Calculated properties

| formula | symmetry | functional | result |
|---|---|---|---|
| HgNpSnCl6 | P312 | r²SCAN+rVV10 | electric field gradient asymmetry η at the tin nucleus 0.00; chlorine electric field gradient (V_zz) -5.23 ×10²¹ V/m²; electric field gradient asymmetry η at the chlorine nucleus 0.90; modulus of the chlorine nuclear quadrupole coupling e²Qq/h 10.3 MHz; highest nuclear quadrupole resonance frequency of chlorine 5.83 MHz |
| LaPd4CuZn2 | No. 166 | DFT (r2SCAN) | electric field gradient asymmetry η at the zinc nucleus 0.00; modulus of the zinc nuclear quadrupole coupling e²Qq/h 10.5 MHz; highest nuclear quadrupole resonance frequency of zinc 3.15 MHz |